Computed values

TeO2 (Ima2), p-type transport by HSE06 with spin–orbit coupling => maximum power factor divided by relaxation time at room temperature 14 ×10¹⁰ W/(m K² s), maximum power factor divided by relaxation time at 600 K 28 ×10¹⁰ W/(m K² s), maximum power factor divided by relaxation time at 900 K 36 ×10¹⁰ W/(m K² s)
Cu3GaAl2Se6 (C2), p-type transport by r2SCAN with spin–orbit coupling (remark: The undoped crystal's own electrons and holes change the coefficient by 10 μV/K or more up to 10¹⁸ per cm³ at 900 K, and the second set's often at heavier doping and lower temperature too. Those values hang on the gap, and on giving electrons and holes the same relaxation time. r2SCAN usually makes a gap too narrow. HSE06 gives these bands a gap of 1.87 eV) => maximum power factor divided by relaxation time at room temperature 9.6 ×10¹⁰ W/(m K² s), maximum power factor divided by relaxation time at 600 K 28 ×10¹⁰ W/(m K² s), maximum power factor divided by relaxation time at 900 K 40 ×10¹⁰ W/(m K² s)
Ag3VS4 (Pmn21), p-type transport by HSE06 with spin–orbit coupling => maximum power factor divided by relaxation time at room temperature 5.8 ×10¹⁰ W/(m K² s), maximum power factor divided by relaxation time at 600 K 13 ×10¹⁰ W/(m K² s), maximum power factor divided by relaxation time at 900 K 20 ×10¹⁰ W/(m K² s)
Cu2HgSiSe3S (Cm), p-type transport by r2SCAN with spin–orbit coupling (remark: The undoped crystal's own electrons and holes change the coefficient by 10 μV/K or more up to 10¹⁹ per cm³ at 600 K and up to 10²⁰ at 900 K, and the second set's often at heavier doping and lower temperature too. Those values, of which some even have their sign reversed, hang on the gap, and on giving electrons and holes the same relaxation time. r2SCAN usually makes a gap too narrow. HSE06 gives these bands a gap of 1.05 eV) => highest power factor normalised by the relaxation time at room temperature with a Seebeck coefficient of magnitude no less than 100 microvolts per K 16 ×10¹⁰ W/(m K² s)
BiBO3 (P21/c), holes by HSE06 with spin–orbit coupling => maximum power factor divided by relaxation time at room temperature 4.5 ×10¹⁰ W/(m K² s), maximum power factor divided by relaxation time at 600 K 13 ×10¹⁰ W/(m K² s), maximum power factor divided by relaxation time at 900 K 22 ×10¹⁰ W/(m K² s)
KAlF4 (P4/mmm), conduction-band electrons by r2SCAN with spin–orbit coupling => maximum power factor divided by relaxation time at room temperature 3.1 ×10¹⁰ W/(m K² s), maximum power factor divided by relaxation time at 600 K 8.8 ×10¹⁰ W/(m K² s), maximum power factor divided by relaxation time at 900 K 16 ×10¹⁰ W/(m K² s)
Bi3AsS3 (P21/m), p-type transport by HSE06 with spin–orbit coupling => maximum power factor divided by relaxation time at room temperature 12 ×10¹⁰ W/(m K² s), maximum power factor divided by relaxation time at 600 K 31 ×10¹⁰ W/(m K² s), maximum power factor divided by relaxation time at 900 K 53 ×10¹⁰ W/(m K² s)
C12H22CaO14 (C2), conduction-band electrons by r2SCAN with spin–orbit coupling (remark: The electrons are so heavy that they may hop rather than move in bands, which the calculation assumes) => maximum power factor divided by relaxation time at room temperature 4.7 ×10¹⁰ W/(m K² s), maximum power factor divided by relaxation time at 600 K 5.0 ×10¹⁰ W/(m K² s), maximum power factor divided by relaxation time at 900 K 4.6 ×10¹⁰ W/(m K² s)